1. H in an interstitial site at the interface between NiSi₂(110) and the Si(110) substrate, 0.8 x 10^14 cm^-2: r2SCAN (remark: another sort of site lies lower; an idealized interface; this method failed its lab check) interface segregation energy E_seg with respect to bulk Si -1.14 eV, energy to transfer the dopant from the NiSi₂ interior to the interface -1.22 eV, ΔΦ_Bn (doped − undoped) -0.02 eV